Crystal  Space group  Theory  Result
Ga2SiO5  Pnma  PET-MAD, harmonic, on a structure that the potential relaxed and DFT didn't  upper-to-lower edge frequency ratio of the lowest phonon band gap (machine-learning potential, 1 if no gap) 1.03; vibrational zero-point energy calculated with a machine learning force field 83.7 meV per atom; MLIP vibrational entropy S<sub>vib</sub> at 298 K 129.6 J/(mol K)
monoclinic Sc<sub>4</sub>Sb<sub>2</sub>PSe  #10  r2SCAN  formation energy relative to the convex hull 55 meV per atom; E<sub>coh</sub> per atom 4.82 eV/atom; DOS at E<sub>F</sub> 0.29 per eV per atom; bare Sommerfeld coefficient 5.60 mJ/(mol K²); theoretical density 4.96 g/cc; formation energy E<sub>f</sub> calculated with spin–orbit coupling (SOC) -1.436 eV/atom